Crystal; Symmetry; Method; Magnetization M [μ_B/atom]
NaTlS2; Pna21; r2SCANh; 0.00
SrZnSe2; P-4m2; r2SCAN+rVV10; 0.00
MoOF; P3m1; r2SCAN+U+rVV10; 0.00
CaFe2Al; Pmma; DFT-r2SCAN; 1.17
V4GeC2S; P-6m2; DFT-r2SCAN; 0.00
Cu2W2O7; C2/m; DFT-HSE06; 0.00
Lu2ZnO4; Pmc21; DFT-r2SCAN; 0.00
MgZr3Pd4; I4/mmm; DFT-r2SCAN; 0.00
NpFeC2; Amm2; DFT-r2SCAN; 0.00
Zn2ZrO4; R-3m; DFT-r2SCAN; 0.00
D022 TaPt3; I4/mmm; DFT-r2SCAN; 0.00
KMnSb; P4/nmm; r2SCAN+rVV10; 0.00
InAlSn; P4/nmm; DFT-r2SCAN; 0.00
Hf3Fe8Sn; R3m; DFT-r2SCAN; 1.33
Cs2Hg3Se4; Ibam; r2SCAN+rVV10; 0.00
Zn2BPN4; Pc; DFT-r2SCAN; 0.00